Computed values

Task: estimate the r²SCAN+rVV10 result for AgCsH₂ (I4/mcm, tetragonal).
Answer: unit cell volume (16 atoms) 352.0 Å³

Task: estimate the r²SCAN+rVV10 result for RbZr2OTe2 (Amm2).
Answer: unit cell volume (12 atoms) 338.5 Å³

Task: estimate the r²SCAN-L result for HfInPd₂ (P4/mmm, tetragonal).
Answer: unit cell volume 73.45 Å³, number of formula units Z 1 and volume per atom 18.36 Å³

Task: estimate the r²SCAN result for ILa₂O₃TeY (P4/nmm, tetragonal).
Answer: unit cell volume (Z = 2) 373.1 Å³

Q: What does PBEsol give for Ag₄SbSn (P4mm, tetragonal)?
A: The unit cell volume is 120.1 Å³, the number of atoms in the cell is 6 and the volume per atom is 20.02 Å³.

Q: What does r²SCAN give for AuPd (Pm3̄m, cubic)?
A: The unit cell volume (Z = 1) is 32.67 Å³.

Q: What does r²SCAN+rVV10 give for SbSe₂ (C2/m, monoclinic)?
A: The unit cell volume (24 atoms) is 658.6 Å³.

Task: estimate the PBEsol result for AlNi₃ (Pmmn, orthorhombic).
Answer: unit cell volume (Z = 2) 87.51 Å³